First-principles data

Calculations on Sc4TiPd5 intermetallic (space group No. 123) with r2SCAN yield a volume of the unit cell of 174.6 Å³, a number of atoms in the cell of 10 and a volume per atom of 17.46 Å³.
Calculations on Y3NiPd2Al3 (space group P-6) with PBE yield a unit cell volume (Z = 1) of 175.9 Å³.
With r2SCAN, we obtain for indium tin oxide (In2Sn2O7) (space group No. 62) a unit cell volume of 538.6 Å³ and a number of atoms in the cell of 44.
With PBE+U, we obtain for AgCrVO5 (space group Pmn21) a unit-cell volume of 215.7 Å³ and a number of atoms in the cell of 16.
With PBEsol, we obtain for Zr8In4Zn3Ga intermetallic (space group No. 139) a cell volume of 624.6 Å³, a number of atoms in the cell of 32 and a volume per atom of 19.52 Å³.
Calculations on Ca2Sn2AsP (space group No. 99) with r2SCAN+rVV10 yield a unit cell volume of 156.2 Å³ and a number of formula units Z of 1.
With r2SCAN, we obtain for Cs3As5O9 (space group No. 157) a unit cell volume (Z = 1) of 385.6 Å³ and a volume per atom of 22.68 Å³.
With PBEsol, we obtain for scandium tantalum gallium arsenide (ScTaGa2As2) (space group No. 22) a volume of the unit cell (Z = 4) of 399.3 Å³.
With MACE-MPA-0 (machine-learned potential), we obtain for Sc4P3Se (space group No. 221) a cell volume (8 atoms) of 152.3 Å³.
With PET-MAD-S 1.6 (machine-learned potential), we obtain for wurtzite magnesium selenide a volume of the unit cell (Z = 2) of 105.6 Å³.
With r2SCAN+rVV10, we obtain for tungsten molybdenum sulfide (WMo2S5) (space group No. 8) a cell volume V (16 atoms) of 309.4 Å³.
With PBEsol, we obtain for rock-salt zirconium carbide (space group No. 225) a volume of the unit cell of 101.8 Å³ and a number of formula units Z of 4.
With vdW-DF, we obtain for lithium yttrium bismuth sulfide (Li2YBiS4) (space group No. 12) a unit cell volume (16 atoms) of 354.9 Å³.
Calculations on Fe3RuPtNi (space group P4mm) with PBEsol (remark: not the ground state) yield a volume of the conventional unit cell of 73.79 Å³, a number of atoms in the cell of 6 and a volume per atom of 12.30 Å³.
With LDA, we obtain for cadmium zinc oxide (CdZnO2) (space group No. 65) a unit-cell volume of 226.6 Å³ and a number of formula units Z of 4.
Calculations on HfCoGa5 intermetallic (space group No. 123) with r2SCAN yield a unit cell volume of 109.6 Å³ and a number of atoms in the cell of 7.
With r2SCAN+D3(BJ), we obtain for cubic magnesium stannide a cell volume of 301.6 Å³ and a number of atoms in the cell of 12.
With HSE06, we obtain for LaAu2Zn2 intermetallic (space group No. 69) a conventional cell volume (20 atoms) of 423.9 Å³ and a volume per atom of 21.20 Å³.
Calculations on BeHg4Se5 (space group I-4) with HISS+SOC yield a unit cell volume (20 atoms) of 513.0 Å³ and a volume per atom of 25.65 Å³.
With r2SCAN+D4, we obtain for indium gallium sulfide (InGaS2) (space group No. 160) a cell volume (hexagonal axes) of 288.4 Å³ and a number of formula units Z of 3.
Calculations on In(CH2N2)(CH3PO3N2)(CH5PO3N2)2(OH)·2H2O (space group No. 1) with HSE06+D3 yield a volume of the conventional unit cell (48 atoms) of 442.1 Å³.
With r2SCAN, we obtain for Rb2KSbBr6 (space group No. 225) a unit cell volume (Z = 4) of 1619 Å³ and a volume per atom of 40.47 Å³.
Calculations on LiInGeSe4 (space group I-4) with GAM yield a unit-cell volume of 400.2 Å³ and a number of atoms in the cell of 14.
With r2SCAN, we obtain for vanadium niobium carbide (VNb2C2) (space group No. 166) a conventional cell volume (hexagonal axes) of 180.3 Å³ and a number of atoms in the cell of 15.
With MACE-MPA-0+D3(BJ) (machine-learned potential), we obtain for InGaN2 (space group P3m1) a unit cell volume of 53.86 Å³ and a number of formula units Z of 1.
Calculations on ZrRuCoAl intermetallic (space group No. 44) with r2SCAN+rVV10 yield a volume of the conventional unit cell (8 atoms) of 115.4 Å³.
Calculations on FeCo2Pt2 intermetallic (space group No. 139) with PBE yield a conventional cell volume of 131.1 Å³ and a number of formula units Z of 2.
Calculations on Ba4SbBr5 (space group No. 12) with r2SCAN yield a volume of the unit cell (Z = 2) of 815.7 Å³.
With rev-vdW-DF2, we obtain for CuPN2 (space group No. 122) a unit cell volume of 154.7 Å³ and a number of formula units Z of 4.
With r2SCAN+U, we obtain for sodium zinc vanadium chloride (NaZnVCl6) (space group No. 163) a cell volume (18 atoms) of 414.0 Å³.
With PBEsol, we obtain for MoNi intermetallic (space group No. 51) a unit cell volume of 50.78 Å³, a number of atoms in the cell of 4 and a volume per atom of 12.70 Å³.
With r2SCAN, we obtain for Be32TeSe31 (space group P-43m) a volume of the unit cell (Z = 1) of 1114 Å³.